First-principles data

Compound	Space group	System	Theory	Remark	Result
Hf2TlC MAX phase	-	-	DFT-r2SCAN	-	Hf RMS displacement per axis at 0 K 0.027 angstrom; Tl RMS displacement per axis at 0 K 0.033 angstrom; C RMS displacement per axis at 0 K 0.051 angstrom
MgCuP	No. 216	-	DFT-HSE06	doubtful: it includes the strain energy of another functional's geometry	E_form -0.49 eV/atom
Tl2Cr2AsS6	No. 12	-	r²SCAN with spin–orbit coupling	-	Cr orbital moment for magnetization along the b axis -0.022 Bohr magnetons
BaSc2S4	No. 63	300 K	DFT-r2SCAN	-	κL along a 3.9 W/m-K; κL along b 2.1 W/m-K; lattice thermal conductivity along the c axis 2.9 W/m-K
VCr3Al2C2	No. 156	-	r²SCAN with spin–orbit coupling	-	orbital moment per V atom for M ∥ [0.50 1 0.05] -0.005 Bohr magnetons
Er5Ge3C	No. 193	-	DFT-r2SCAN	-	volume per atom 21.5 A^3/atom
La7Ta3W4O30	No. 2	-	DFT-HSE06	-	computed E_gap 5.01 eV
SbRuO3	R3c	on the lattice of SbCrO3	DFT (LDA)	-	D(E) averaged from about 0.4 eV below to about 0.4 eV above EF 0.562 states/eV per atom
La2Ni4AgP3	P-4m2	-	DFT-r2SCAN	-	principal component of the electric field gradient at the lanthanum site 2.62 ×10²¹ V/m²; EFG asymmetry parameter η at the La site 0.57; magnitude of the La quadrupole coupling constant 13.1 MHz; highest La NQR frequency 2.70 MHz; principal component of the electric field gradient at the silver site 7.36 ×10²¹ V/m²; EFG asymmetry parameter η at the Ag site 0.00
SrMn(PO4)2	No. 147	-	r²SCAN+U	-	modulus of rigidity 49.7 GPa; Young's modulus 119 GPa; ν 0.20; mass per unit volume 3.90 g/cm^3; incompressibility K 64.5 GPa; universal anisotropy index A^U 0.64
Pt12AlSn3	P4/mmm	-	DFT-r2SCAN	-	imaginary part of the interband dielectric function at 0.5 eV 17; imaginary part of the interband dielectric function at 0.75 eV 13; imaginary part of the interband dielectric function at 1 eV 21; imaginary part of the interband dielectric function at 1.25 eV 32; imaginary part of the interband dielectric function at 1.5 eV 34; imaginary part of the interband dielectric function at 2 eV 42
Cu4(SO4)Se	P4/n	-	r²SCAN+rVV10	-	E_form -0.72 eV/atom
amorphous ZrO2 with a Lu3Ni metal gate	-	-	DFT-r2SCAN	a learned potential made the glass; this method failed a lab check: effective work function on HfO₂	gate electrode EWF 3.589 eV
Hf6Zn4InPb	No. 139	+3% biaxial strain in (001), no Poisson relaxation	HSEsol	-	computed E_gap 0.00 eV
BaTi4O9	No. 59	-	DFT-r2SCAN	-	average linear coefficient of thermal expansion (CTE) at 1000 K 9.9 ×10⁻⁶ K⁻¹
Ag2CdSnSe3S	Cm	N on Se's site, site 4b at 0.12 0.24 0.74, in the growth that favours it most	r²SCAN+rVV10 with HSE06 band edges	further charges may be stable	formation energy at the VBM for charge state +1 4.33 eV; formation energy at the VBM for charge state -1 4.11 eV